Calculations on Sb3Te4 [R-3m] with r2SCAN+rVV10 yield an E_f of -0.1 eV/atom.
With DFT (r2SCAN), we obtain for Zn2AlCr3Se8 [R-3m] a B/G ratio of 2.00, a P-wave velocity V_P of 4.91 km s⁻¹, a transverse sound velocity of 2.69 km s⁻¹, an average acoustic velocity of 3.00 km s⁻¹, a characteristic Debye temperature Θ of 324 K and a minimum lattice contribution to the thermal conductivity of 0.75 W/m-K.
Calculations on RbMoO(PO4)Cl [P4/nmm] with r2SCAN+U yield an average QTAIM atomic volume of Rb of 28.0 Å^3, an average QTAIM atomic volume of Mo of 10.1 Å^3, an average QTAIM atomic volume of P of 2.8 Å^3, an average QTAIM atomic volume of O of 16.3 Å^3 and an average QTAIM atomic volume of Cl of 33.1 Å^3.
With DFT-PBEsol, we obtain for LaLuAl2O6 [P-3m1] an atomic volume of 12 Å3/atom.
With DFT (r2SCAN), we obtain for Y2Zn3Al [Fmmm] a 450 nm reflectance of 30 %, a 550 nm reflectance of 50 %, a 633 nm reflectance of 58 % and a 650 nm reflectance of 59 %.
Calculations on the (11-23) surface of CrAs (chromium monoarsenide) [P6_3/mmc] with DFT (r2SCAN) yield a workfunction of 4.6 eV.
Calculations on NaHg6In [Cmmm] with DFT (r2SCAN) yield a nearest-neighbour Hg–Hg distance of 3.22 Å, a nearest-neighbour bond length d(Hg–In) of 3.22 Å and a nearest-neighbour bond length d(Na–Hg) of 3.24 Å.
With Boltzmann equation in PET-MAD, on a structure that the potential relaxed and DFT didn't, we obtain for Ag2CdSiTe4 [I-42m] (temperature: 300) an average lattice thermal conductivity at 300 K from the Boltzmann transport equation with a machine-learned potential of 1.34 W/m-K, a phonon thermal conductivity in the direction of highest conductivity at 300 K from Boltzmann transport calculations with an ML potential of 1.37 W/m-K, a smallest principal value of the MLIP-based BTE lattice thermal conductivity tensor at 300 K of 1.26 W/m-K, a MLIP-based Boltzmann-transport lattice thermal conductivity anisotropy (highest/lowest direction) at 300 K of 1.09, a κ_L,avg (300 K, isotopically pure, BTE, MLIP) of 1.36 W/m-K and a MLIP-BTE average phonon linewidth normalized by frequency at 300 K of 3.91 %.
Calculations on CrGeAsO [Pmc2_1] with DFT (r2SCAN) yield a theoretical density of 5.38 g/cc.
With rVV10, we obtain for TiTe2 (titanium(IV) telluride) [P6_3mc] (under biaxial strain of +4.5% in the (0001) plane, other dimensions fixed) a lowest q = 0 optical phonon frequency ν_opt (minus sign if imaginary) of 14.00 1/cm.
Calculations on Li2CdUSe4 [P2/m] with DFT (r2SCAN) yield an E_hull of 35 meV per atom, an E_coh per atom of 3.78 eV/atom and a theoretical density of 6.18 g/cc.
Calculations on MnCoZn4 [P4/mmm] (-3% axial strain along [100] at fixed cross-section) with DFT (LDA) (remark: doubtful) yield a spin polarization P close to the Fermi level of -14.24 %.